Calculated properties

AlPSeZn in No. 160, P vacancy (VP), in the growth regime where the defect forms most readily by r2SCAN with HSE06 band edges (remark: further charges may be stable) -> defect formation energy at the valence band maximum (q = +3) 0.36 eV, defect formation energy at the valence band maximum (q = +2) 1.17 eV, defect formation energy at the valence band maximum (q = +1) 1.70 eV, defect formation energy at the valence band maximum (q = 0) 3.19 eV, defect formation energy at the valence band maximum (q = -1) 4.86 eV, defect formation energy at the valence band maximum (q = -2) 6.92 eV
Co2Ni in C2/m by DFT-r2SCAN -> formation energy 0.0 eV/atom
La₃O₃S in No. 148, 600 K by DFT-r2SCAN -> median mean free path of heat-carrying phonons 38 nm, median group velocity of heat-carrying phonons 2.6 km s⁻¹, median lifetime of the phonons responsible for heat conduction 13 ps
Br₂CsI in No. 62, (0 1 0) face by r2SCAN+rVV10 -> surface IP 6.0 eV
AsN₂SeY₄ in No. 10 by DFT (LDA) -> volume 18 A^3/atom
Cu₇Ti in No. 225 by DFT-r2SCAN -> magnetization M 0.1 μB per atom
CsF₆Hg₂Na in No. 26 by DFT-r2SCAN -> volume 17 A^3/atom
AuCaMnSi₂ in No. 119 by DFT-r2SCAN -> lowest ω_opt(Γ) (< 0 if imaginary) 95.23 cm^-1
SSeSn₄Te₂ in No. 166, pressurized to 3 GPa by DFT-PBEsol -> calculated energy gap 0.0 eV
CuPb₃Zr₅ in No. 193 by DFT-r2SCAN -> bulk modulus B 110 GPa
AgSn₈Sr₄ in No. 25 by DFT-r2SCAN -> total DOS at the Fermi energy calculated with SOC 0.52 per eV per atom
kieserite-type ZnSeO₄·H₂O, 300 K by DFT-r2SCAN -> 50% thermal conductivity accumulation frequency at 100 nm grain size 61 cm^-1
moganite (O₂Si), (1 1 0) face, Si-terminated, with O beneath, from the bulk band edges by DFT-r2SCAN -> surface IP 8.2 eV [expt.: O2Si (amorphous): surface ionisation energy = 9.4 eV]
Sr2AuZn4Sn3 in C222, Cd substituting for Zn (site 2 of 3), 1 in 12 by DFT-HSE06 -> D(E) averaged from about 0.4 eV below to about 0.4 eV above E_F 0.273 states/eV per atom
SnS on PtTeS by HSE06 with r2SCAN's spin-orbit shift (remark: unreliable, as it has next to no gap) -> calculated band gap E_g of PtTeS 1.230 eV, calculated band gap E_g of SnS 2.126 eV
Cu₅Sc₁₂Sn in No. 71 by DFT-r2SCAN -> principal EFG component V_zz at the Sn site 5.94 ×10²¹ V/m², η_Q(Sn) 0.66
Eu₂In in No. 62 by DFT-r2SCAN (remark: metallic, and in good metals electrons carry most of the heat) -> K/G 1.91, longitudinal wave velocity 2.52 km s⁻¹, shear wave velocity 1.40 km s⁻¹, Debye velocity 1.56 km s⁻¹, Debye temperature 144 K, minimum lattice contribution to the thermal conductivity 0.28 W/mK
Br₈Pb₃Sr in No. 166 by r2SCAN+rVV10 -> E above hull 42 meV per atom, cohesive energy (E_coh) 3.28 eV/atom, volumetric mass density 5.27 g/cm³, formation energy E_f calculated with spin–orbit coupling (SOC) -1.283 eV/atom
Ba2Cu(BO3)2 in C2/m by r2SCAN and HSE06 -> strongest IR peak position 1148 cm^-1, highest infrared intensity among the vibrational modes 3156 km/mol, combined IR intensity of all vibrational modes 7838 km/mol, ω_LO,max 1382 cm^-1
orthorhombic BH₄Li by vdW-DF-cx -> calculated energy gap 7.0 eV
ZrSn3S5Te3 in P3m1, at 0.5 GPa by r2SCAN+D3(BJ) -> lattice parameter along the a axis 3.792 angstrom, c-axis lattice parameter 24.90 angstrom, volumetric mass density 5.305 g/cm³, mean distance to the closest neighbouring atom 2.671 angstrom, smallest first-neighbour distance of zirconium 2.549 angstrom, longest Zr bond length in the first coordination shell 2.549 angstrom
Hf4ZrTiN4O6 in Cm by DFT-PBEsol -> volume 13 A^3/atom
LaPd3Al2 in Cmcm by DFT-r2SCAN -> unscreened Drude plasma energy 3.80 eV, minimum unscreened plasma energy over polarizations 2.98 eV, lowest plasmon excitation energy 12.63 eV, plasmonic quality factor −ε_1/ε_2 at 633 nm 0.49, opaque-surface solar absorptance α_sol 38 %, VLT (10 nm film) 33 %
B₄F₂O₆Sr in No. 2, hole carriers by HSE06 + spin-orbit coupling (remark: The holes are so heavy that they may hop rather than move in bands, which the calculation assumes) -> thermopower S with 1e+18 carriers/cm³ at 900 K 854 μV/K, thermopower S with 1e+19 carriers/cm³ at 900 K 656 μV/K, thermopower S with 1e+20 carriers/cm³ at 900 K 457 μV/K, thermopower S with 1e+21 carriers/cm³ at 900 K 256 μV/K
ordered Hg₀.₅Zn₀.₅Se in No. 115 by HSE06 + spin-orbit coupling -> intrinsic carrier concentration at 600 K 3.4e+15 per cm³, intrinsic carrier concentration at 900 K 1e+17 per cm³
K4GeSe4 in P-43n, Sb on Ge's site, site 6c at 0.25 0.5 0 by r2SCAN+rVV10 with HSE06 band edges -> emission linewidth at 300 K for electron capture by the +1 charge state 0.47 eV
Co₂GeLa₂Si in No. 99 by MACE-MPA-0 (machine-learned potential) -> Hill shear modulus 32.27 GPa, Hill-averaged Young's modulus 79.95 GPa, second-order elastic constant C11 127.9 GPa, second-order elastic constant C12 29.77 GPa, second-order elastic constant C13 27.95 GPa, second-order elastic constant C33 60.47 GPa
FeSb₃Ti₅ in No. 193 by DFT-r2SCAN -> bulk modulus B 122 GPa
O₅V₂ in No. 43 by DFT-r2SCAN (remark: signs depend on the cell's orientation) -> r42^el -2.09 pm/V, r33^el -2.28 pm/V, r51^el -1.45 pm/V, r23^el -1.48 pm/V, r13^el -1.08 pm/V
AgLi₃Lu₄Se₈ in No. 164 by DFT (LDA) -> calculated energy gap 1.0 eV
Ga₄In₁₂O₁₅Rh₂ in No. 31 by DFT-r2SCAN -> E above hull 0.0 meV per atom, cohesive energy (E_coh) 4.41 eV/atom, volumetric mass density 7.06 g/cm³
NdMnAsO in P4/nmm by DFT-r2SCAN (remark: 4f levels left out; 4f moments left out) -> slope of E_g versus pressure -11.2 meV/GPa, calculated ∂E_g/∂(ln V) 0.83 eV, calculated direct band gap deformation potential ∂E_g,dir/∂ln V 1.06 eV, logarithmic derivative of the magnetic moment with respect to volume 0.37, K 74.7 GPa